compound	space group	case	method	remark	result
Ba2BiCdSb	#36	-	r²SCAN+rVV10	-	Cd–Sb nearest-neighbor distance 2.92 Å; Cd–Bi nearest-neighbor distance 3.12 Å; Ba–Sb nearest-neighbor distance 3.39 Å
KMnO4	Pnma	-	DFT (r2SCAN)	-	rate of change of the band gap with pressure -41.7 meV/GPa; calculated band gap volume deformation potential 0.86 eV; calculated volume deformation potential of the minimum direct band gap 0.92 eV; B 20.7 GPa
BiFMoO4	#12	-	DFT (r2SCAN)	-	elastic tensor component C11 58.6 GPa; elastic tensor component C12 21.4 GPa; elastic tensor component C13 38.4 GPa; elastic tensor component C22 151 GPa; elastic tensor component C23 17.5 GPa; elastic tensor component C33 83.0 GPa
perovskite calcium iridate	-	-	DFT (r2SCAN)	-	orbital-resolved DOS at EF for Ca 3d (eV⁻¹ per Ca atom) 0.028; orbital-resolved DOS at EF for Ir 5d (eV⁻¹ per Ir atom) 0.94; orbital-resolved DOS at EF for O 2p (eV⁻¹ per O atom) 0.20
AsCoLi	#129	-	DFT (r2SCAN)	-	reflectance at 450 nm 38 %; reflectance at 550 nm 44 %; reflectance at 633 nm 44 %; reflectance at 650 nm 44 %
Mn2Pt9Zn	#123	-	r²SCAN + spin-orbit coupling	-	magnetocrystalline anisotropy K -0.22 MJ/m³; anisotropy energy E_ani -0.12 meV per magnetic atom; net spin magnetization 0.58 T
PtS3SeSn	#12	Pt_Sn^0 center (next to 4 S and 2 Se), 48-atom host supercell, chemical potentials taken from the elemental phases	optB88-vdW	doubtful: it includes the strain energy of another functional's geometry	formation enthalpy 0.0 eV
Sc5HfN4	C2/m	-	DFT (PBEsol)	-	crystallographic density Dx 5.58 g/cc; energy relative to the most stable decomposition products 21 meV/atom; density of states at the Fermi level 0.34 per eV per atom